F-43m InP(100)/F-43m InAs(100) junction, fit 4 by r²SCAN+rVV10 => shortest interatomic distance across the interface 2.57 angstrom
Pm-3m TmTl(100)/P-42m AgIn5Se8(001) junction by r²SCAN+rVV10 => shortest interatomic distance across the interface 2.71 angstrom, interface dipole -1.85 eV
Fd-3m YIr2(111) on P-3m1 Ge2As2Te5(0001) by r²SCAN+rVV10 => shortest interatomic distance across the interface 2.45 angstrom
Fm-3m Cu(100) on P2/c Lu2WO6(001) by r²SCAN+rVV10 => shortest interatomic distance across the interface 1.97 angstrom
Imma BaAg2(121)/Fm-3m PbSe(100) junction by r²SCAN+rVV10 => shortest interatomic distance across the interface 2.85 angstrom
Pm-3m YB6(110) on I-42d CdSiAs2(101) by r²SCAN+rVV10 => shortest interatomic distance across the interface 2.01 angstrom, interface dipole 0.87 eV
P41212 SiO2(100) on Fm-3m PbS(100) by r²SCAN+rVV10 => shortest interatomic distance across the interface 2.09 angstrom
C2/c Bi2Se3O10(11-1) on P42/mnm TiO2(100) by r²SCAN+rVV10 => shortest interatomic distance across the interface 2.02 angstrom
Pm-3n V3Sb(110)/Pm-3m PbTiO3(110) junction by r²SCAN+rVV10 => shortest interatomic distance across the interface 1.85 angstrom, interface dipole 0.73 eV
I-42d CdSnP2(100)/P-4m2 AlGaAs2(001) [zincblende (100)] junction, fit 4 by r²SCAN+rVV10 => shortest interatomic distance across the interface 2.31 angstrom
P42/n Zr3Ge(110) on F-43m LiZnP(110) by r²SCAN+rVV10 => shortest interatomic distance across the interface 2.62 angstrom, interface dipole 0.70 eV
P21/m Nb2Se3(10-1)/Fm-3m YN(100) junction by r²SCAN+rVV10 => shortest interatomic distance across the interface 2.91 angstrom, interface dipole 1.28 eV
Fm-3m Cu(110)/P42/mnm GeO2(110) junction by r²SCAN+rVV10 => shortest interatomic distance across the interface 1.97 angstrom, interface dipole -1.71 eV
Fm-3m TiN(100)/Fm-3m CsF(100) junction by r²SCAN+rVV10 => shortest interatomic distance across the interface 2.37 angstrom, interface dipole 3.03 eV
P63/mmc Ti2AlC(0001)/P63mc AlN(10-10) junction, fit 4 by r²SCAN+rVV10 => shortest interatomic distance across the interface 2.10 angstrom, interface dipole 1.12 eV
Im-3m Cs(100)/Fm-3m CaS(100) junction by r²SCAN+rVV10 => shortest interatomic distance across the interface 3.65 angstrom, interface dipole -0.179 eV
I4/mmm WSi2(110)/P63/mmc MoSe2(0001) junction by r²SCAN+rVV10 => shortest interatomic distance across the interface 2.60 angstrom, interface dipole -0.11 eV
F-43m AlAs(110)/Cmm2 V2MoO8(010) junction by r²SCAN+rVV10 => shortest interatomic distance across the interface 1.79 angstrom
Im-3m W(111)/P-3m1 ZrSe2(0001) junction by r²SCAN+rVV10 => shortest interatomic distance across the interface 2.39 angstrom, interface dipole -0.96 eV
Pm-3m FeNi3(100)/Pnnm OsSb2(101) junction by r²SCAN+rVV10 => shortest interatomic distance across the interface 2.43 angstrom, interface dipole 0.43 eV
Fddd TiSi2(111)/C2/m Ga2O3(100) junction by r²SCAN+rVV10 => shortest interatomic distance across the interface 1.70 angstrom, interface dipole 0.391 eV
Fm-3m ScSb(100)/P-4m2 InGaP2(100) [zincblende (110)] junction by r²SCAN+rVV10 => shortest interatomic distance across the interface 2.54 angstrom, interface dipole -0.727 eV
P4/nmm HfSiS(001)/P-4m2 AlInP2(100) [zincblende (110)] junction, fit 2 by r²SCAN+rVV10 => shortest interatomic distance across the interface 3.18 angstrom, interface dipole -0.111 eV
Pm-3m TiIr3(100) on I41md NbAs(001) by r²SCAN+rVV10 => shortest interatomic distance across the interface 2.42 angstrom